Simulation summary

DFT-HSE06 predicts that C_Si substitutional impurity at the TiSi(101)∥Si(001) interface (1.69×10¹⁴/cm²) (remark: another sort of site lies lower; a lone dopant may differ; an idealized interface; the same calculation in r2SCAN failed its lab check) has an energy relative to the main interface site (in place of Si, in the interior of Si) of 0.20 eV, an energy relative to the main interface site (in place of Si, in the third atomic layer of Si) of 0.14 eV, an energy relative to the main interface site (in place of Si, in the second atomic layer of Si) of 0.00 eV, an energy relative to the main interface site (as an interstitial, in the interface) of -0.50 eV and an energy relative to the main interface site (in place of Si, in the interior of TiSi) of 0.77 eV.
r²SCAN with HSE06 band edges gives the V_W defect in monoclinic tungsten trioxide [P2_1/c, monoclinic] (4e site (0.47, 0.53, 0.72)) a unpaired electrons (charge +1) of 1, a unpaired electrons (charge 0) of 0.00, a unpaired electrons (charge -1) of 1, a unpaired electrons (charge -2) of 2 and a unpaired electrons (charge -6) of 0.00.